Computed values

Crystal	Space group	Functional	Plasma frequency [eV]	Rms Fermi velocity [×10⁵ m/s]	Resistivity times mean free path [×10⁻¹⁶ Ω m²]	Lowest plasma frequency [eV]	Highest plasma frequency [eV]	Resistivity times mean free path along best axis [×10⁻¹⁶ Ω m²]
CuNb2Te4	C2/m	r²SCAN	2.54	3.49	28.6	2.05	3.20	19.3
ScTiCu₄Zn₂	P4/mmm	r²SCAN	4.24	4.40	13.1	4.14	4.44	12.0
Y₂Pt₄AuSi₃	P4̄m2	r²SCAN	4.50	4.90	12.4	3.53	4.91	10.4
Ni5CuSi3	P63/mcm	r²SCAN	4.87	4.89	11.0	4.62	4.99	10.1
Y₄Ru₃Rh	P4/mmm	r²SCAN	6.15	7.28	9.75	6.11	6.21	9.69
Pd₄AuTe	Cmmm	r²SCAN	4.84	5.82	12.8	4.54	5.37	10.5
LaPt₃Ga₂	P6/mmm	r²SCAN	5.68	8.57	13.6	3.69	8.33	7.06
Sr2Ni4SnGe3	P-4m2	r²SCAN	4.36	4.91	13.1	2.95	4.91	10.1